[r2SCAN meta-GGA] ZnSnGe2O6 [C2/c]: distance to the next valence band = 0.38 eV